Calculated properties

According to PBE, BBe (R-3m) has a conventional cell volume (hexagonal axes, Z = 6) of 84.36 Å³.